formula; symmetry; method; spin splitting ΔEVB [meV]; spin-orbit-induced spin splitting in the conduction band [meV]
C15H11NS; Cmc21; r²SCAN+SOC; 0.00; 0.00